DFT results

With LDA, we obtain for Ga<sub>2</sub>NP (P3m1) a unit cell volume of 61.05 Å³, a number of formula units Z of 1 and a volume per atom of 15.26 Å³.